First-principles data

CuMnBr4 (I-4) (wavelength: 193) was studied in HSE06 with independent particles, at long wavelengths, where its long-wavelength refractive index (HSE06-IPA) equals 1.93 and its long-wavelength birefringence in the independent-particle approximation with HSE06 bands equals 0.153.